Calculated properties

r2SCAN meta-GGA run on tetragonal CeFePN (P4/nmm) finished: net magnetic moment = 0.00 μB/formula unit
rev-vdW-DF2 run on FeNbSe4 (P2/m) (remark: another spin order may be lower) finished: net magnetic moment = 0.77 μB/formula unit
r2SCAN meta-GGA run on rhombohedral LiMoN2 (R3m) (remark: the magnetic order is undecided) finished: net magnetic moment = 0.3 μB/formula unit
r2SCAN meta-GGA run on tetragonal CoMnFeS4 (P4122) finished: net magnetic moment = 5.19 μB/formula unit
DFT (PBE) run on tetragonal Fe2PtNi9 (P4/mmm) (remark: another spin order may be lower) finished: net magnetic moment = 11.16 μB/formula unit
r2SCAN+rVV10 run on rhombohedral NaInZr2O6 (R-3) finished: net magnetic moment = 0.00 μB/formula unit
r2SCAN+rVV10 run on hexagonal AcN (P63mc) finished: net magnetic moment = 0.00 μB/formula unit
DFT (PBE) run on rhombohedral Y2Ta3C5 (R-3m) finished: net magnetic moment = 0.00 μB/formula unit
r2SCAN meta-GGA run on tetragonal In2AsSe (P4/mmm) finished: net magnetic moment = 0.00 μB/formula unit
r2SCAN meta-GGA run on Rb4CdMn3F12 (Cmmm) (remark: another spin order may be lower) finished: net magnetic moment = 5.0 μB/formula unit
r2SCAN meta-GGA run on tetragonal Ba6VSiO10 (I-42m) (remark: another spin order may be lower) finished: net magnetic moment = 1.00 μB/formula unit
r2SCAN meta-GGA run on monoclinic Co2Fe3 (C2/m) (remark: another spin order may be lower) finished: net magnetic moment = 11.99 μB/formula unit